Simulation summary

zinc blende GeSi (F-43m), Ca substitutional on Ge, at the allowed chemical potentials that minimize its formation energy | r2SCAN with HSE06 band edges (remark: further charges may be stable) | formation energy with Fermi level at valence band top (charge -1) 4.88 eV | formation energy with Fermi level at valence band top (charge -2) 5.61 eV
InAlSb2 (P-4m2), Al on In's site, in the growth that favours it most | r2SCAN+rVV10 with HSE06 band edges | formation energy with Fermi level at valence band top (charge 0) 0.01 eV
Sr$_{4}$Ta$_{2}$O$_{9}$ (P6$_{3}$/m), Ta on the Sr site, 2b site (0, 0, 0), under growth conditions most favorable to the defect | r2SCAN with HSE06 band edges (remark: From another starting structure this defect rearranged the whole cell, so a lower form exists, its energies are upper limits, and its levels may be wrong) | formation energy with Fermi level at valence band top (charge -3) 19.91 eV
YAlTeO$_{6}$ (P-31c), Te on the Al site, at the allowed chemical potentials that minimize its formation energy | r2SCAN with HSE06 band edges (remark: further charges may be stable) | formation energy with Fermi level at valence band top (charge +3) -5.70 eV | formation energy with Fermi level at valence band top (charge +2) -2.78 eV | formation energy with Fermi level at valence band top (charge +1) -0.23 eV
Ba$_{2}$GaNbO$_{6}$ (Fm-3m), vacancy on the Ga sublattice, at the allowed chemical potentials that minimize its formation energy | r2SCAN with HSE06 band edges (remark: further charges may be stable) | formation energy with Fermi level at valence band top (charge +1) 3.68 eV | formation energy with Fermi level at valence band top (charge 0) 5.11 eV | formation energy with Fermi level at valence band top (charge -3) 8.13 eV
Bi6ZnO7(PO4)2 (C2), interstitial O, in the growth that favours it most | r2SCAN with HSE06 band edges | formation energy with Fermi level at valence band top (charge +1) 1.62 eV | formation energy with Fermi level at valence band top (charge 0) 2.64 eV | formation energy with Fermi level at valence band top (charge -2) 5.49 eV
Sr3Si2As4 (C2/c), interstitial H, in the growth that favours it most | r2SCAN+rVV10 with HSE06 band edges | formation energy with Fermi level at valence band top (charge +1) 0.55 eV | formation energy with Fermi level at valence band top (charge -1) 2.48 eV
alpha-magnesium pyrovanadate (P2$_{1}$/c), Pm substitutional on Mg, Wyck. 4e, frac. coords 0.31 0.11 0.18, defect's lowest-energy growth limit | r2SCAN with HSE06 band edges (remark: further charges may be stable) | formation energy with Fermi level at valence band top (charge +1) -1.27 eV | formation energy with Fermi level at valence band top (charge 0) 2.43 eV
MgZnSn$_{2}$As$_{4}$ (I-4), Al substitutional on Sn, defect at 2d (0, 0.5, 0.75), synthesis conditions under which it forms most readily | r2SCAN+rVV10 with HSE06 band edges | formation energy with Fermi level at valence band top (charge +1) 1.46 eV | formation energy with Fermi level at valence band top (charge 0) 0.92 eV | formation energy with Fermi level at valence band top (charge -1) 0.94 eV
BaCu$_{2}$GeS$_{4}$ (P3$_{1}$21), K substitutional on Ba, at the allowed chemical potentials that minimize its formation energy | r2SCAN with HSE06 band edges | formation energy with Fermi level at valence band top (charge 0) 1.01 eV | formation energy with Fermi level at valence band top (charge -1) 1.10 eV
1T-titanium disulphide, N substitutional on S, at the allowed chemical potentials that minimize its formation energy | r2SCAN+rVV10 with HSE06 band edges | formation energy with Fermi level at valence band top (charge 0) 1.41 eV | formation energy with Fermi level at valence band top (charge -1) 1.41 eV
Cu2HgSiTeS3 (Cm), interstitial H, in the growth that favours it most | r2SCAN with HSE06 band edges | formation energy with Fermi level at valence band top (charge +1) 0.76 eV | formation energy with Fermi level at valence band top (charge -1) 2.39 eV
C$_{20}$H$_{14}$N$_{2}$O$_{8}$ (P-1), S substitutional on O, Wyckoff 2i, x = 0.01, y = 0.84, z = 0.11, at equilibrium with the decomposition phases | r2SCAN+rVV10 with HSE06 band edges | formation energy with Fermi level at valence band top (charge 0) 0.39 eV
MgZn$_{2}$(AsO$_{4}$)$_{2}$ (P2$_{1}$/c), vacancy on the As sublattice, at the allowed chemical potentials that minimize its formation energy | r2SCAN with HSE06 band edges | formation energy with Fermi level at valence band top (charge -3) 15.78 eV | formation energy with Fermi level at valence band top (charge -4) 20.28 eV | formation energy with Fermi level at valence band top (charge -5) 24.56 eV
Pd$_{3}$P$_{2}$S$_{8}$ (palladium thiophosphate) (P-3m1), Cl substitutional on S, Wyckoff 2d, x = 1/3, y = 2/3, z = 0.6, chemical potentials most favourable to this defect | r2SCAN+rVV10 with HSE06 band edges (remark: further charges may be stable) | formation energy with Fermi level at valence band top (charge +1) -0.55 eV | formation energy with Fermi level at valence band top (charge 0) 1.43 eV | formation energy with Fermi level at valence band top (charge -1) 3.24 eV
Sn(SeO$_{3}$)$_{2}$ (stannic selenite) (P2$_{1}$/c), Sb substitutional on Sn, at the allowed chemical potentials that minimize its formation energy | r2SCAN with HSE06 band edges | formation energy with Fermi level at valence band top (charge +1) -2.57 eV | formation energy with Fermi level at valence band top (charge -1) 3.92 eV
NaSn$_{2}$(PO$_{4}$)$_{3}$ (R-3c), Tb substitutional on Na, at the allowed chemical potentials that minimize its formation energy | r2SCAN with HSE06 band edges (remark: further charges may be stable) | formation energy with Fermi level at valence band top (charge +2) -3.89 eV | formation energy with Fermi level at valence band top (charge +1) -0.41 eV | formation energy with Fermi level at valence band top (charge 0) 2.27 eV
Sc$_{2}$TeO$_{6}$ (scandium tellurate) (P4$_{2}$/mnm), N substitutional on O, Wyckoff site 8j, x = 0.31, y = 0.31, z = 0.35, optimal growth conditions for forming the defect | r2SCAN with HSE06 band edges | formation energy with Fermi level at valence band top (charge +1) 3.69 eV | formation energy with Fermi level at valence band top (charge 0) 4.50 eV | formation energy with Fermi level at valence band top (charge -1) 6.66 eV
BaAgSF (P4/nmm), vacancy on the Ag sublattice, at the allowed chemical potentials that minimize its formation energy | r2SCAN with HSE06 band edges | formation energy with Fermi level at valence band top (charge 0) 1.09 eV | formation energy with Fermi level at valence band top (charge -1) 1.16 eV
orthorhombic CsAgCl$_{2}$, vacancy on the Cs sublattice, at the allowed chemical potentials that minimize its formation energy | r2SCAN+rVV10 with HSE06 band edges (remark: further charges may be stable) | formation energy with Fermi level at valence band top (charge 0) 0.90 eV | formation energy with Fermi level at valence band top (charge -1) 1.83 eV
Ba$_{2}$ScO$_{3}$F (I4mm), F on the O site, 2a site at x = 0, y = 0, z = 0.48, growth conditions giving the lowest defect formation energy | r2SCAN with HSE06 band edges | formation energy with Fermi level at valence band top (charge +1) -3.28 eV | formation energy with Fermi level at valence band top (charge -1) 5.92 eV
BaHfF$_{6}$ (barium hexafluorohafnate) (Cmme), vacancy on the F sublattice, 16o site (0.19, 0.13, 0.75), at the chemical potential limit giving the defect its lowest formation energy | r2SCAN with HSE06 band edges (remark: further charges may be stable) | formation energy with Fermi level at valence band top (charge +1) -6.48 eV | formation energy with Fermi level at valence band top (charge 0) 1.65 eV | formation energy with Fermi level at valence band top (charge -1) 10.07 eV
AgZnInSe$_{3}$ (Cm), Zn on the Ag site, at the allowed chemical potentials that minimize its formation energy | r2SCAN+rVV10 with HSE06 band edges | formation energy with Fermi level at valence band top (charge +1) -0.26 eV | formation energy with Fermi level at valence band top (charge 0) 0.68 eV
SrSc2F8 (C2/m), interstitial Sr, in the growth that favours it most | r2SCAN with HSE06 band edges (remark: further charges may be stable) | formation energy with Fermi level at valence band top (charge +2) -7.92 eV
ScTiSbO$_{6}$ (P-31c), Mg substitutional on Sc, at the allowed chemical potentials that minimize its formation energy | r2SCAN with HSE06 band edges | formation energy with Fermi level at valence band top (charge 0) 2.00 eV | formation energy with Fermi level at valence band top (charge -1) 2.90 eV
B1 rubidium hydride, K substitutional on Rb, reservoirs: phases into which the host would decompose | r2SCAN+rVV10 with HSE06 band edges (remark: further charges may be stable) | formation energy with Fermi level at valence band top (charge +2) -2.19 eV | formation energy with Fermi level at valence band top (charge 0) 0.02 eV
AgIn(SO$_{4}$)$_{2}$ (C2/m), vacancy on the Ag sublattice, at the allowed chemical potentials that minimize its formation energy | r2SCAN with HSE06 band edges (remark: further charges may be stable) | formation energy with Fermi level at valence band top (charge 0) 0.75 eV | formation energy with Fermi level at valence band top (charge -1) 2.07 eV
Bi$_{12}$SiO$_{20}$ (bismuth silicon oxide) (I23), O self-interstitial, at the allowed chemical potentials that minimize its formation energy | r2SCAN with HSE06 band edges (remark: further charges may be stable) | formation energy with Fermi level at valence band top (charge +2) 0.46 eV | formation energy with Fermi level at valence band top (charge +1) 1.58 eV | formation energy with Fermi level at valence band top (charge 0) 2.32 eV | formation energy with Fermi level at valence band top (charge -1) 3.79 eV | formation energy with Fermi level at valence band top (charge -2) 5.21 eV
4H-carborundum, P substitutional on Si, 2a site at x = 0, y = 0, z = 0, growth conditions giving the lowest defect formation energy | r2SCAN with HSE06 band edges (remark: further charges may be stable) | formation energy with Fermi level at valence band top (charge +1) -1.39 eV | formation energy with Fermi level at valence band top (charge 0) 1.71 eV
RbNa$_{2}$BO$_{3}$ (Pmmn), interstitial H atom, at the allowed chemical potentials that minimize its formation energy | r2SCAN with HSE06 band edges | formation energy with Fermi level at valence band top (charge +1) -0.63 eV | formation energy with Fermi level at valence band top (charge 0) 2.27 eV | formation energy with Fermi level at valence band top (charge -1) 5.70 eV
Ga$_{2}$TeSe$_{4}$ (I4/m), Br substitutional on Se, at the allowed chemical potentials that minimize its formation energy | r2SCAN+rVV10 with HSE06 band edges | formation energy with Fermi level at valence band top (charge +1) 0.23 eV | formation energy with Fermi level at valence band top (charge 0) 1.70 eV | formation energy with Fermi level at valence band top (charge -1) 3.20 eV
rhombohedral germanium(II) telluride, Ga substitutional on Ge, at the allowed chemical potentials that minimize its formation energy | r2SCAN+rVV10 with HSE06 band edges | formation energy with Fermi level at valence band top (charge 0) 0.74 eV | formation energy with Fermi level at valence band top (charge -1) 0.74 eV